1. HfNiAuAl (P-3m1): DFT (PBEsol) volume of the conventional unit cell 128.1 Å³, number of atoms in the cell 8
2. Ga<sub>3</sub>As<sub>2</sub>Sb (I-4m2): DFT (PBEsol) cell volume (12 atoms) 295.1 Å³